Simulation summary

MACE-MPA-0 (machine-learned potential) gives La4Au2Zn5Ag [Fmm2] a volume of the conventional unit cell (48 atoms) of 1141 Å³.